Calculated properties

Ag1 In1 S1 Te1 (space group P1) / GGA-PBE / unit cell volume (Z = 4) 477.6 Å³ / volume per atom 29.85 Å³
Au3Sn3BiSb2 (space group P1) / MACE-MPA-0 (machine-learned potential) / volume of the conventional unit cell 240.3 Å³ / number of atoms in the cell 9
monoclinic CoSb2 (space group P21/c) / GGA-PBE / unit cell volume (Z = 4) 244.9 Å³
Cu1 La1 Se2 (space group P2₁/c) / GGA-PBE / unit cell volume (Z = 4) 377.3 Å³ / volume per atom 23.58 Å³
Bi1 C2 La6 Sb1 (space group Fm-3m) / HSE03 / unit cell volume 1125 Å³ / number of atoms in the cell 40
Ba1 Pb3 Se4 (space group P4/mmm) / SevenNet-0 (machine-learned potential) / conventional cell volume 256.5 Å³ / number of atoms in the cell 8
Sb2 Ta3 (space group R-3m) / LDA / unit cell volume (hexagonal axes) 613.2 Å³ / number of formula units Z 6
KAl2Br7 (space group P21/c) / r²SCAN+rVV10 / conventional cell volume (Z = 4) 1325 Å³
MgSiF₆ (magnesium fluosilicate) (space group Fm-3m) / PBEsol+D3 / cell volume V 399.3 Å³ / number of atoms in the cell 32
In5 Li1 Rh4 (space group Cmmm) / r²SCAN+rVV10 / cell volume (Z = 2) 328.6 Å³
CaCO₃ (calcium carbonate) (space group Pnma) / GGA-PBE / unit cell volume 258.1 Å³ / number of formula units Z 4
Cs4BiH (space group Cmc21) / r²SCAN+rVV10 / unit cell volume (Z = 4) 1090 Å³
Bi1 Ca3 O6 (space group R-3) / BLYP / cell volume V (hexagonal axes, 30 atoms) 479.0 Å³
Ag2CO3 (space group P21/m) / GGA-PBEsol / conventional cell volume 148.2 Å³ / number of atoms in the cell 12
F6 K2 Mg1 Sn1 (space group C2/m) / r²SCAN+rVV10 / unit cell volume 300.0 Å³ / number of formula units Z 2 / volume per atom 15.00 Å³
Be1 Ru3 U2 (space group R-3m) / r²SCAN / volume of the unit cell (hexagonal axes) 284.6 Å³ / number of atoms in the cell 18 / volume per atom 15.81 Å³